amorphous Ge25Sn12Te63 was studied in r²SCAN with HSE06's shift (remark: a learned potential made the glass), where its refractive index at 1550 nm equals 4.702. amorphous Ge27As20Te53 was studied in r²SCAN with HSE06's shift (remark: a learned potential made the glass), where its refractive index at 1550 nm equals 4.402. Within r²SCAN with HSE06's shift, amorphous Si$_{23}$As$_{10}$Te$_{67}$ (remark: a learned potential made the glass) is found to have a refractive index at 1550 nm of 3.393.